First-principles data

DFT-r2SCAN gives Hf<sub>3</sub>Zr<sub>2</sub>Rh<sub>3</sub> (space group Immm) an energy above hull of 45 meV/atom, a cohesive energy of 6.51 eV/atom, a states at Fermi level of 0.57 per eV per atom, an unenhanced Sommerfeld coefficient of 10.72 mJ/(mol K²), a density of 11.6 g/cm³ and a formation energy with spin-orbit coupling of -0.672 eV/atom.
DFT-r2SCAN gives La2Pt4Zn3Al (space group P-4m2) an energy above hull of 30 meV/atom, a cohesive energy of 4.81 eV/atom, a states at Fermi level of 0.46 per eV per atom, an unenhanced Sommerfeld coefficient of 10.9 mJ/(mol K²), a density of 11.06 g/cm³ and a formation energy with spin-orbit coupling of -0.926 eV/atom.